{"compound": "monoclinic Zn11PtSr", "space_group": "C2/m, No. 12", "method": "r2SCAN", "nearest neighbours (Pt–Zn) [Å]": 2.56, "nearest neighbours (Zn–Zn) [Å]": 2.56, "nearest neighbours (Sr–Zn) [Å]": 3.21}
{"compound": "monoclinic RbLi2Ga2B3O9", "space_group": "P2/c, No. 13", "method": "r2SCAN", "highest phonon frequency [cm-1]": 1450, "highest longitudinal phonon frequency at gamma [cm-1]": 1448, "mean phonon frequency [cm-1]": 515, "Debye temperature of the mean phonon frequency [K]": 988, "widest phonon gap [cm-1]": 188, "zero point energy [meV/atom]": 95.8}
{"compound": "FrRu2O8", "space_group": "R-3m", "method": "r2SCAN", "volume [Å³ per atom]": 19.4}
{"compound": "PdPt14Sb", "space_group": "Cmmm", "method": "r2SCAN", "states at Fermi level with spin-orbit coupling [per eV per atom]": 1.01}
{"compound": "Y4Te3S4", "space_group": "C2/m", "method": "r2SCAN+SOC", "undoped conductivity over relaxation time (best conducting, 900 K) [×10¹⁸ per Ω m s]": 0.0028, "undoped conductivity over relaxation time (second, 900 K) [×10¹⁸ per Ω m s]": 0.00027, "undoped conductivity over relaxation time (third, 900 K) [×10¹⁸ per Ω m s]": 0.00014}
{"compound": "La2SnTe", "space_group": "C2/c", "method": "r2SCAN+rVV10", "electrons per atom (filled shells, Sn 5p)": 3.0, "band centre from the Fermi level (filled shells, Sn 5p) [eV]": -0.95, "electrons per atom (filled shells, Te 5s)": 1.6, "band centre from the Fermi level (filled shells, Te 5s) [eV]": -11.49, "electrons per atom (filled shells, Te 5p)": 4.4, "band centre from the Fermi level (filled shells, Te 5p) [eV]": -3.22}
{"compound": "quaternary Heusler GaCoFeCr", "method": "r2SCAN", "remark": "doubtful: the cells may be in different spin or electronic states, so their differences needn't come from the stated change", "lowest optical phonon at the zone centre (negative if imaginary) [cm⁻¹]": 190.3}
{"compound": "tetragonal Rh3RuY2Si4", "space_group": "P-4m2, No. 115", "method": "r2SCAN", "theoretical band gap [eV]": 0.00}
{"compound": "BaVO3", "space_group": "Pm-3m", "system": "(100) surface, ending in BaO over VO2 and, on the other side, ending in VO2 over BaO", "method": "r2SCAN", "mean surface energy [J/m²]": 1.12, "mean tensile surface stress averaged over directions [N/m]": 2.8}
{"compound": "triclinic V4O7F5", "space_group": "P1, No. 1", "system": "at a temperature of 600 K", "method": "r2SCAN+U", "median free path (heat carriers) [nm]": 2.3, "median speed (heat carriers) [km/s]": 3.0, "median lifetime (heat carriers) [ps]": 0.86}
{"compound": "P-4m2 AlInAs2(001) [zincblende (100)] on F-43m InP(100), fit 2", "method": "r2SCAN+rVV10 with dielectric-dependent hybrid r2SCAN band edges", "remark": "not checked against measurements", "valence offset (film less substrate) [eV]": 0.19, "conduction offset (film less substrate) [eV]": 0.25}
{"compound": "tetragonal IrMgBaSi", "space_group": "P4/nmm, No. 129", "method": "r2SCAN", "permittivity at 633 nm (ε1)": -2.5, "permittivity at 633 nm (ε2)": 9.0}
{"compound": "trigonal Tl7Hg2", "space_group": "P-3m1, No. 164", "method": "r2SCAN", "interband ε2 (3 eV)": 8.1, "interband ε2 (5 eV)": 3.0}
{"compound": "SnGe3", "space_group": "P-4m2", "system": "(100) surface, ending in 2 Ge over SnGe", "method": "r2SCAN", "work function [eV]": 4.60}
{"compound": "tetragonal Sn2Ga4RhLa2", "space_group": "I4/mmm, No. 139", "method": "r2SCAN", "electrons per atom (filled shells, Sn 5p)": 2.4, "band centre from the Fermi level (filled shells, Sn 5p) [eV]": -3.32}
{"compound": "stannite-type silver zinc tin sulfide", "system": "(001) in-plane biaxial strain of +0.5%", "method": "WC", "remark": "doubtful: the gap is so narrow that the bands may be crossed or inverted", "theoretical smallest direct gap [eV]": 0.144}